First-principles data

r2SCAN gives tetragonal MgZnS2 (P-4m2, #115) a volume of the unit cell of 84.11 Å³, a number of formula units Z of 1 and a volume per atom of 21.03 Å³.
r2SCAN gives orthorhombic LiGdSi2N4 (Pca2_1, #29) a volume of the unit cell of 711.7 Å³, a number of atoms in the cell of 64 and a volume per atom of 11.12 Å³.